First-principles data

At the r2SCAN+rVV10 level, hexagonal La6MnTe2 (lanthanum manganese telluride) [P-62m] shows an energy above hull of 41 meV/atom, a cohesive energy of 4.55 eV/atom, a states at Fermi level of 0.91 per eV per atom, an unenhanced Sommerfeld coefficient of 19.35 mJ/(mol K²), a density of 6.62 g/cm³ and a formation energy with spin-orbit coupling of -0.783 eV/atom. According to r2SCAN, Fe3Rh [Immm] has an energy above hull of 17 meV/atom, a cohesive energy of 5.01 eV/atom, a states at Fermi level of 0.38 per eV per atom, an unenhanced Sommerfeld coefficient of 3.56 mJ/(mol K²) and a density of 8.90 g/cm³. At the r2SCAN+rVV10 level, tetragonal CuGe4Te5 [I4/mmm] shows an energy above hull of 93 meV/atom, a cohesive energy of 3.28 eV/atom, a states at Fermi level of 0.34 per eV per atom, an unenhanced Sommerfeld coefficient of 8.1 mJ/(mol K²), a density of 6.67 g/cm³ and a formation energy with spin-orbit coupling of 0.017 eV/atom. At the r2SCAN level, rhombohedral HfPd12Cu6 intermetallic [R-3] shows an energy above hull of 40 meV/atom, a cohesive energy of 4.40 eV/atom, a states at Fermi level of 0.41 per eV per atom, an unenhanced Sommerfeld coefficient of 18.6 mJ/(mol K²), a density of 11.31 g/cm³ and a formation energy with spin-orbit coupling of -0.243 eV/atom. At the r2SCAN level, cubic Sr3Ru4Sn4 intermetallic [I-43m] shows an energy above hull of 83 meV/atom, a cohesive energy of 4.34 eV/atom, a states at Fermi level of 0.67 per eV per atom, an unenhanced Sommerfeld coefficient of 17.5 mJ/(mol K²), a density of 7.09 g/cm³ and a formation energy with spin-orbit coupling of -0.376 eV/atom. At the PBEsol+DMFT level, Zr2W3TiC6 [P4mm] (+2% biaxial strain in the (100) plane) (remark: doubtful: differences from other cells or methods may come from unequal k-meshes, smearings or other settings) shows an electronic heat capacity coefficient γ of 9.72 mJ/(mol K²). According to r2SCAN, tetragonal Nb3Mn2Ru intermetallic [P4/mmm] has an energy above hull of 85 meV/atom, a cohesive energy of 5.42 eV/atom, a states at Fermi level of 0.47 per eV per atom, an unenhanced Sommerfeld coefficient of 6.66 mJ/(mol K²) and a density of 9.20 g/cm³. According to r2SCAN, Pt8In [I4/mmm] has an energy above hull of 0.0 meV/atom, a cohesive energy of 5.51 eV/atom, a states at Fermi level of 1.05 per eV per atom, an unenhanced Sommerfeld coefficient of 22.23 mJ/(mol K²), a density of 19.73 g/cm³ and a formation energy with spin-orbit coupling of -0.180 eV/atom.